First-principles data

Na2AcLuSe4 (P2/m) by r²SCAN → volume of the conventional unit cell (Z = 1) 221.3 Å³
orthorhombic RbCuCdTe<sub>2</sub> (Pnma) by HSE06+D3 → unit-cell volume (20 atoms) 557.4 Å³
monoclinic HgZn<sub>2</sub>S<sub>2</sub>Se (Cm) by HSE → volume of the unit cell (Z = 2) 274.6 Å³
tetragonal Ru<sub>2</sub>PtAl<sub>3</sub> (P4/mmm) by r²SCAN → cell volume (Z = 1) 81.24 Å³
orthorhombic Ni<sub>2</sub>GaAs (Pmn2<sub>1</sub>) by GGA-PBEsol → cell volume 105.8 Å³, number of atoms in the cell 8
rhombohedral MgZnO<sub>2</sub> (R-3m) by r²SCAN → conventional cell volume (hexagonal axes) 114.0 Å³, number of formula units Z 3
hexagonal Li<sub>2</sub>MnV<sub>3</sub>O<sub>8</sub> (P6<sub>3</sub>mc) by GGA-PBE → unit cell volume 280.4 Å³, number of atoms in the cell 28, volume per atom 10.01 Å³
Ti3Ru4Al (I4/mmm) by r²SCAN → unit cell volume 225.8 Å³, number of atoms in the cell 16
trigonal InGaNAs (P3m1) by optB88-vdW → unit-cell volume 241.8 Å³, number of formula units Z 3, volume per atom 20.15 Å³
rhombohedral ordered Mg<sub>0.4</sub>Cd<sub>0.6</sub>S (R-3m) by r²SCAN → unit cell volume (hexagonal axes, 30 atoms) 578.0 Å³
tetragonal Ti<sub>4</sub>NbC<sub>4</sub>N (I4/m) by r²SCAN → cell volume V 204.8 Å³, number of formula units Z 2, volume per atom 10.24 Å³
hexagonal HfTa<sub>2</sub>Ti<sub>3</sub>N<sub>6</sub> (P-6m2) by HISS → unit-cell volume 119.9 Å³, number of formula units Z 1, volume per atom 9.996 Å³
tetragonal Zr<sub>2</sub>LiAu (P4/mmm) by GGA-PBEsol → cell volume 73.38 Å³, number of atoms in the cell 4
K2NaCl3 (I4/mmm) by GGA-PBE → volume of the unit cell (12 atoms) 355.2 Å³
KYMo2O6 (P-6m2) by MACE-MPA-0 (machine-learned potential) → cell volume V (10 atoms) 136.4 Å³
La2Cu3Ge (Pmm2) by PET-MAD-S 1.6 (machine-learned potential) → unit cell volume 128.9 Å³, number of atoms in the cell 6, volume per atom 21.48 Å³
BaAgO4 (P-1) by GGA-PBEsol (remark: doubtful: it relaxed to a cell whose proportions differ from the given one's by over 8%) → unit cell volume (Z = 2) 188.0 Å³, volume per atom 15.67 Å³
cubic Ti<sub>6</sub>Ni<sub>7</sub>Ga<sub>16</sub> (Fm-3m) by GGA-PBEsol → unit-cell volume (116 atoms) 1606 Å³, volume per atom 13.85 Å³
BaNiCuSi (P-6m2) by GGA-PBEsol → unit-cell volume (Z = 2) 159.0 Å³
tetragonal V<sub>2</sub>Co<sub>2</sub>SnSi (P-4m2) by PW91 → cell volume V 88.74 Å³, number of formula units Z 1
orthorhombic ordered Cd<sub>0.8</sub>Mg<sub>0.2</sub>S<sub>0.8</sub>Te<sub>0.2</sub> (Imm2) by WC → volume of the unit cell (20 atoms) 524.6 Å³, volume per atom 26.23 Å³
monoclinic CaCd<sub>2</sub>ZnO<sub>4</sub> (Cm) by GGA-PBE → unit-cell volume 510.4 Å³, number of formula units Z 4
RbMo₂Br₄Cl₃ (C2) by r²SCAN+rVV10 → cell volume (20 atoms) 568.2 Å³
cubic SnN<sub>2</sub> (Pa-3) by GGA-PBEsol → volume of the unit cell 132.0 Å³, number of formula units Z 4
rhombohedral ordered In<sub>0.25</sub>Ga<sub>0.25</sub>Al<sub>0.5</sub>P (R3m) by PET-OMAD-S (machine-learned potential) → unit cell volume (hexagonal axes, 24 atoms) 517.1 Å³
SrTaNO2 (Pmc21) by GGA-PBEsol → conventional cell volume (10 atoms) 130.8 Å³
Ge2Sb2Se2Te3 (Cm) by GGA-PBEsol → unit cell volume 503.0 Å³, number of atoms in the cell 18
rhombohedral ordered Cd<sub>0.5</sub>Zn<sub>0.5</sub>Se (R3m) by PET-OMAD-S (machine-learned potential) → volume of the unit cell (hexagonal axes, 12 atoms) 302.3 Å³
triclinic C<sub>12</sub>H<sub>12</sub>N<sub>4</sub>O<sub>3</sub> (P-1) by r²SCAN+rVV10 → unit-cell volume (62 atoms) 548.7 Å³
monoclinic Zr<sub>2</sub>TiS<sub>3</sub>H<sub>3</sub>Br<sub>3</sub> (Cm) by r²SCAN+D3(BJ) → unit cell volume (Z = 2) 412.7 Å³
orthorhombic perovskite NaSbO<sub>3</sub> by GGA-PBEsol → conventional cell volume 230.9 Å³, number of formula units Z 4
monoclinic ordered In<sub>0.5</sub>Ga<sub>0.25</sub>Al<sub>0.25</sub>N (Cm) by LAK → volume of the unit cell (16 atoms) 216.1 Å³